When Cs2Ge3Br8 (C2/m) is calculated with r2SCAN+rVV10, the zz component of the Cs electric-field-gradient tensor in its principal axis system is -8.66 ×10²¹ V/m², the Cs-site field-gradient asymmetry parameter is 0.27, the Cs quadrupolar coupling magnitude is 0.718 MHz and the highest Cs NQR frequency is 0.153 MHz.